## LiGaSeS (space group Cc)
r2SCAN meta-GGA results
hole effective mass along [001]: 0.45 m0
b-axis hole effective mass: 1.2 m0
mh* (⊥ bc plane): 2.6 m0

## LiCuAsP3 (space group P21), temperature: 300
Boltzmann equation in r2SCAN+rVV10 results
average lattice thermal conductivity at room temperature from the Boltzmann transport equation with r2SCAN: 4.22 W m⁻¹ K⁻¹
κ_lat along the lowest-conductivity axis (T = 300 K, BTE, r²SCAN): 2.87 W m⁻¹ K⁻¹
anisotropy factor κ_lat(max)/κ_lat(min) at room temperature from the BTE with the r2SCAN meta-GGA: 1.81
mean relative phonon linewidth at room temperature (BTE, r2SCAN): 1.49 %
wave-like tunneling fraction of the lattice thermal conductivity at room temperature from the Boltzmann transport equation with r2SCAN: 2.57 %

## zinc-blende SiGe (space group F-43m), Sn on Ge's site next to a vacancy of Si, an ordered alloy
r2SCAN meta-GGA results
donor level (+/0) above Ev: 0.01 eV
acceptor level (0/-) above Ev: 0.25 eV
double acceptor level (-/2-) above Ev: 0.51 eV

## Ba3AgNbS6 (space group R-3c)
r2SCAN+rVV10 results
number of electrons in occupied 4d states per Ag atom: 9.9
occupied Ag 4d band center relative to the valence band maximum: -2.84 eV
number of electrons in occupied 5p states per Ba atom: 6.0
occupied Ba 5p band center relative to the valence band maximum: -12.12 eV
number of electrons in occupied 4d states per Nb atom: 3.7
number of electrons in occupied 3p states per S atom: 5.0

## amorphous Ni53Ir29N13Si5
r2SCAN meta-GGA results
remark: a learned potential made the glass
Kubo–Greenwood ρdc at room temperature: 127 μΩ-cm

## Ti6CO2 (space group Pnnm)
r2SCAN meta-GGA results
interband ε2 averaged over 800–2500 nm: 32

## TiSiSb (space group P4/nmm), (100) surface, 7.2 Å film
HSE06 hybrid DFT results
computed band-gap energy: 0.00 eV

## junction between YScO3 and LaxY1−xScO3 (x = 0.5), (001) orientation, at the in-plane lattice constant of YScO3
a dielectric-dependent hybrid + SOC results
band offset VBM(YScO3) − VBM(La0.5Y0.5ScO3): -0.041 eV
computed Eg(YScO3): 6.718 eV
computed Eg(La0.5Y0.5ScO3): 6.356 eV

## CsNaVCl6 (space group C2)
r2SCAN+U+rVV10 results
electron density-of-states effective mass: 6.0 m0
Nc at room temperature: 3.7e+20 per cm³
energy difference from the first conduction band to the next with the same spin: 0.02 eV
separation between Ec↑ and Ec↓: 0.80 eV
hole mass: 6.7 m0
valence band DOS mass: 3.4 m0

## GeS2 (germanium disulphide) (space group Fdd2), -1.6% strain applied along the [010] axis
r2SCAN meta-GGA results
remark: doubtful: it relaxed to a cell whose proportions differ from the given one's by over 8%
strain energy Es: 1.110 meV atom⁻¹
uniaxial stress (+ tensile, − compressive): -1.025 GPa

## Ba2Zn2O2TeSe (space group P3m1), holes
r2SCAN + SOC results
absolute Seebeck coefficient S(T = 900 K) at doping level N = 1e+18 cm⁻³: 529 μV/K
absolute Seebeck coefficient S(T = 900 K) at doping level N = 1e+19 cm⁻³: 332 μV/K
absolute Seebeck coefficient S(T = 900 K) at doping level N = 1e+20 cm⁻³: 145 μV/K
absolute Seebeck coefficient S(T = 900 K) at doping level N = 1e+21 cm⁻³: 68 μV/K

## FeTaSe4 (space group Pmn2_1)
r2SCAN+rVV10 results
net spin moment: 0.00 μB/atom